DFT results

## monoclinic CdNa₂O₈S₂ [C2/c, monoclinic]
r²SCAN results
remark: without LO-TO splitting
highest phonon wavenumber at q = 0 (without LO–TO splitting): 1163 cm^-1